Calculated properties

Compound	Space group	System	Functional	Remark	Result
C$_{16}$H$_{22}$Br$_2$N$_2$	P$\bar{1}$, #2	-	HSE06 hybrid DFT	-	computed band gap 3.44 eV
KTlUO$_4$	I4mm, #107	-	r2SCAN meta-GGA	-	electrons per atom (filled shells, U 6d) 1.8; band centre from the valence band top (filled shells, U 6d) -3.52 eV; electrons per atom (filled shells, U 5f) 2.5; band centre from the valence band top (filled shells, U 5f) -2.00 eV; electrons per atom (filled shells, O 2p) 4.6; band centre from the valence band top (filled shells, O 2p) -2.22 eV
Nb$_2$Cr$_3$Si$_3$	Amm2, #38	-	r2SCAN meta-GGA	-	formation energy -0.39 eV/atom
Ca$_4$Zr$_4$Ge$_7$SiO$_{28}$	P1, #1	-	r2SCAN meta-GGA	-	shear modulus 53 GPa; Young's modulus 140 GPa
ScTaAl$_2$	Pmmm, #47	-	r2SCAN meta-GGA	-	magnetic moment 0.00 μB/atom
La$_5$Sn$_2$Ge$_2$	Cmce, #64	-	r2SCAN meta-GGA	-	states at Fermi level with spin-orbit coupling 0.35 per eV per atom
SrIrTeO$_6$	P$\bar{3}$1c, #163	-	r2SCAN meta-GGA	-	electrons per atom (filled shells, O 2p) 5.0; band centre from the valence band top (filled shells, O 2p) -4.13 eV
Hf$_3$ZrO$_8$	P$\bar{4}$m2, #115	-	DFT (PBEsol)	doubtful	static dielectric constant 60.3
Zr$_6$Zn$_{23}$Si	Fm$\bar{3}$m, #225	-	r2SCAN meta-GGA	-	colour CIELAB (L*) 78; colour CIELAB (a*) 1; colour CIELAB (b*) 1; colour CIELAB (C*) 1
NiGa$_2$Te$_4$	P1, #1	-	r2SCAN+rVV10	-	mean phonon frequency 130 cm-1; Debye temperature of the mean phonon frequency 249 K; widest phonon gap 43 cm-1; zero point energy 24.1 meV/atom; isochoric specific heat at 298 K 0.237 J/(g K)
ScAl$_3$N$_4$	R3m, #160	+0.75% isotropic strain within the (0001) plane	DFT (PBEsol)	without LO-TO splitting	highest zone-center phonon 798 cm-1
HgCrBr3	R-3	-	r2SCAN+U+rVV10	-	magnetic moment 0.60 μB/atom
CoAl$_5$	P$\bar{3}$m1, #164	-	WC	-	density of states within about 0.2 eV of the Fermi level 0.473 states/eV per atom; spin polarisation near the Fermi level -12.98 %; largest spin moment on one atom 0.502 μB
C12H10Br2	C2/c	-	HSE06 hybrid DFT	-	computed least direct gap 3.74 eV; computed band gap with spin-orbit coupling 3.69 eV
antiperovskite Na$_3$OCl(100) covered by orthorhombic Cu$_3$Sn(021)	-	-	r2SCAN+rVV10 with HSE06 band edges	this method failed a lab check: a barrier's change between two metals on one substrate	electron barrier 0.416 eV; hole barrier 3.25 eV
AgTa2F11	Ibam	-	r2SCAN meta-GGA	-	electron mass (along a) 2.9 m_e; electron mass (along b) 5.6 m_e; electron mass (along c) 21 m_e